Formula, Space group, Method, Remark, Result
melt-quenched amorphous lanthanum aluminum oxynitride (La0.61Al0.39O1.186N0.209), -, r2SCAN with HSE06's shift, a learned potential made the glass, calculated Tauc gap 3.86 eV; refractive index at 633 nm 2.040
In5N2P2As, Imm2, r²SCAN, -, V/N 21.5 Å^3/atom